- ScZn₂In (Amm2, No. 38): r²SCAN unit cell volume (16 atoms) 294.1 Å³